We ran PBEsol+SOC on tetragonal URu2Si2 [I4/mmm] (remark: not the ground state) and found that its net moment is 1.23 μB/formula unit.
When BiPO4 [P21/m] is calculated with DFT (r2SCAN), the total spin moment per formula unit is 0.00 μB.